Simulation summary

At the Boltzmann equation in r2SCAN+U level, rhombohedral CuFeO3 (space group R-3, No. 148) shows a proportion of κ_lat due to intermode phonon tunnelling at room temperature (Boltzmann transport, r²SCAN+U) of 2.21 % and a r2SCAN+U BTE mode-averaged phonon linewidth normalized by frequency at room temperature of 1.39 %.